| crystal | symmetry | functional | remark | total magnetic moment per formula unit [μB] |
|---|---|---|---|---|
| hexagonal Ba$_2$Sr$_3$As$_3$ | No. 193 | r2SCAN+rVV10 | - | 0.93 |
| orthorhombic AlCoIrNi | No. 47 | PBEsol+SOC | another spin order may be lower | 1.43 |
| monoclinic Ba$_2$VO$_4$ | No. 14 | r2SCAN+U | the magnetic order is undecided | 0.00 |
| orthorhombic YB$_2$C | No. 55 | r²SCAN | - | 0.00 |
| quadruple perovskite TmCu3Mn4O12 | Im-3 | r²SCAN | 4f moments left out | 10.0 |
| triclinic BaAg$_2$Hg$_2$S$_4$ | No. 2 | r2SCAN+rVV10 | - | 0.00 |
| cubic dicalcium iron hexahydride | No. 225 | r²SCAN | - | 0.00 |
| trigonal Cs$_4$Zr$_{15}$C$_{12}$S$_6$ | No. 147 | r2SCAN+rVV10 | the magnetic order is undecided | 0.00 |
| K3Ca2PdO6 | C2/m | r²SCAN | - | 1.00 |
| B20 manganese silicide | - | LDA | - | 0.98 |
| Sr5Ta2V2O15 | P-3m1 | PBE+U | - | 0.00 |
| tetragonal thorium nitride bromide | No. 129 | r²SCAN | - | 0.00 |
| AuSiNS | I4/mmm | r2SCAN+rVV10 | - | 0.00 |
| Sr2CrSbO6 | Fm-3m | r2SCAN+U | - | 0.00 |
| tetragonal Ba$_2$CoSi$_2$O$_7$ | - | r2SCAN+U | - | 0.00 |
| Co6PtCu | Fm-3m | r²SCAN | - | 11.8 |
| monoclinic Li$_2$Ni$_9$Si$_3$O$_{16}$ | No. 8 | r²SCAN | - | 0.00 |
| rhombohedral LiTl$_2$CrF$_6$ | No. 166 | r²SCAN | the magnetic order is undecided | 3.0 |
| cubic GdPd$_3$S$_4$ | No. 223 | r²SCAN | - | 6.81 |
| hexagonal IrNi$_{11}$ | No. 189 | GGA-PBEsol | - | 7.98 |
| monoclinic SrLu$_5$Al$_5$SiO$_{18}$ | No. 4 | r²SCAN | - | 0.00 |
| PtSnO4 | Cmmm | HSE | - | 0.00 |
| orthorhombic ZnAlNOF$_6$ | No. 74 | r2SCAN+rVV10 | - | 0.00 |
| In2MnNiO6 | P21/c | PBEsol+U | - | 5.0 |